* NiAs-type NiSe: GGA-PBE conventional cell volume (4 atoms) 61.92 Å³
* LaPt2 (space group P6/mmm): r²SCAN conventional cell volume 68.97 Å³, number of formula units Z 1, volume per atom 22.99 Å³
* monoclinic Ba2HgBiSb (space group P21/m): PET-OMAD-S (machine-learned potential) conventional cell volume (Z = 2) 375.3 Å³
* orthorhombic TiGaSi (space group Cmcm): GGA-PBEsol conventional cell volume 176.2 Å³, number of formula units Z 4
* OI-HfO2: MACE-MPA-0 (machine-learned potential) conventional cell volume (24 atoms) 281.8 Å³, volume per atom 11.74 Å³
* cubic CsAu (space group Fm-3m): LDA conventional cell volume 314.9 Å³, number of atoms in the cell 8, volume per atom 39.37 Å³
* tetragonal CaZrSb (space group I4/mmm): r²SCAN+rVV10 conventional cell volume 318.8 Å³, number of atoms in the cell 12
* monoclinic Ta3NiSi4 (space group Pm): RPBE conventional cell volume (8 atoms) 120.0 Å³
* monoclinic HfSi3C2Ge2 (space group Cm): GGA-PBEsol conventional cell volume 232.0 Å³, number of formula units Z 2, volume per atom 14.50 Å³
* cubic ZrMnCoGe (space group F-43m): B3PW91 conventional cell volume 216.2 Å³, number of atoms in the cell 16
* tetragonal CdZnSe2 (space group P-4m2): GGA-PBEsol conventional cell volume 100.5 Å³, number of formula units Z 1, volume per atom 25.12 Å³
* hexagonal TiCo7 (space group P-6m2): r²SCAN (remark: doubtful) conventional cell volume (Z = 1) 89.04 Å³